First-principles data

At the DFT-r2SCAN level, CuBa<sub>2</sub>SbO<sub>6</sub> [I4/mmm] shows a distance to the convex hull of 51 meV atom⁻¹, a cohesive energy per atom of 4.77 eV per atom, a total density of states (TDOS) at E<sub>F</sub> of 0.07 per eV per atom, an unrenormalised electronic heat capacity coefficient of 1.7 mJ/(mol K²), a volumetric mass density of 6.79 g cm⁻³ and a ΔE<sub>f</sub> with SOC of -2.006 eV per atom.
At the DFT-r2SCAN level, SnAg<sub>2</sub>Y [Pmmn] shows a distance to the convex hull of 104 meV atom⁻¹, a cohesive energy per atom of 3.68 eV per atom, a total density of states (TDOS) at E<sub>F</sub> of 0.39 per eV per atom, an unrenormalised electronic heat capacity coefficient of 3.64 mJ/(mol K²), a volumetric mass density of 7.94 g cm⁻³ and a ΔE<sub>f</sub> with SOC of -0.396 eV per atom.
At the DFT-r2SCAN level, Y3Ni2Ru [P4/mmm] shows a distance to the convex hull of 21 meV atom⁻¹, a cohesive energy per atom of 5.00 eV per atom, a total density of states (TDOS) at E<sub>F</sub> of 0.51 per eV per atom, an unrenormalised electronic heat capacity coefficient of 7.26 mJ/(mol K²) and a volumetric mass density of 6.97 g cm⁻³.
According to DFT-r2SCAN, Ir<sub>4</sub>Er<sub>5</sub>Si<sub>10</sub> [P4/mbm] (remark: 4f levels left out) has a distance to the convex hull of 12 meV atom⁻¹, a total density of states (TDOS) at E<sub>F</sub> of 0.35 per eV per atom, an unrenormalised electronic heat capacity coefficient of 15.6 mJ/(mol K²), a volumetric mass density of 9.43 g cm⁻³ and a ΔE<sub>f</sub> with SOC of -0.949 eV per atom.